## Y3Hf3Rh9Si2 (P-62m, #189)
DFT (r2SCAN) results
real part of the relative permittivity at 633 nm: -3.1
imaginary part of the dielectric function at 633 nm: 17

## ordered Mg0.5Cd0.5S0.5Te0.5 (P3m1, #156)
r2SCANh results
calculated VBM–CBM gap: 1.69 eV

## NbW3S8 (Pmm2, #25)
r2SCAN+rVV10 results
lightness (L*): 64
CIE a*: 2
CIELAB b*: -7
CIE 1976 a,b chroma: 7

## BaZn2Si2O7 (Cmcm, #63), n-type carriers
HSE06+SOC results
(PF/τ)_max (300 K): 2.7 ×10¹⁰ W/(m K² s)
(PF/τ)_max (600 K): 7.5 ×10¹⁰ W/(m K² s)
(PF/τ)_max (900 K): 14 ×10¹⁰ W/(m K² s)

## Hf2PdNi3Al2 (P-4m2), Fe substituting for Ni (site 2 of 3), 1 in 12
DFT (r2SCAN) results
substitutional energy: 0.85 eV

## zircon (ZrSiO4), (Vac_{Si}–H_{i}) defect complex
hybrid DFT (HSE06) results
remark: the host may rearrange around v_Si–H_i(+1); shallow levels aren't counted
upper limit of the stable charge-state range: 1 e

## Tl2Te5 (C2/m, #12)
hybrid DFT (HSE06) results
remark: doubtful: it includes the strain energy of another functional's geometry
formation energy: -0.15 eV per atom

## tetragonal SrWO4
DFT (r2SCAN) results
formation energy: -2.89 eV per atom
experiment: formation enthalpy -393 kcal/mol, or -2.84 eV/atom (298 K)

## BaGeS2 (Pmc2_1, #26)
r2SCAN+rVV10 results
occupied S 3p band center relative to the valence band maximum: -2.21 eV

## AgCoCl3 (Cmc21), sheet, 1 layer
r2SCAN+D3(BJ) results
remark: not the ground state
surface ionisation energy: 6.51 eV

## KLa2NbO6 (C2/m)
DFT (r2SCAN) results
upper limit of the phonon spectrum: 838 cm^-1
highest zone-center longitudinal optical phonon frequency: 838 cm^-1
mean phonon frequency: 303 cm^-1
TD derived from the average phonon frequency: 581 K
largest phonon DOS gap: 57 cm^-1
ZPVE: 56.3 meV atom⁻¹

## GeS4 (C2/c, #15), no spin
r2SCAN+rVV10 results
calculated VBM–CBM gap: 2.07 eV

## ordered La3SbTe1.5Se0.5 (C2/m, #12)
r2SCAN+rVV10 results
Se 4p contribution to N(EF) in states per eV per Se atom: 0.043

## YVF7 (P2_1/c, #14)
r2SCAN+U results
4d-projected electron count per Y site in the occupied bands: 0.9
occupied Y 4d band center relative to the valence band maximum: -4.60 eV
3d-projected electron count per V site in the occupied bands: 2.7
occupied V 3d band center relative to the valence band maximum: -4.17 eV
2p-projected electron count per F site in the occupied bands: 5.5
occupied F 2p band center relative to the valence band maximum: -3.95 eV

## ScPtIn (P-62m, #189)
r2SCAN+rVV10 results
ωp,min over all directions: 3.12 eV
maximum plasma frequency over all directions: 4.70 eV
plasma frequency ωp along a: 3.12 eV
plasma energy along the b direction: 3.12 eV
plasma frequency along the c axis: 4.70 eV
√⟨v_F²⟩: 3.63 10⁵ m/s

## Cu2HgSiSe2S2 (C2)
hybrid DFT (HSE06) results
calculated VBM–CBM gap: 1.20 eV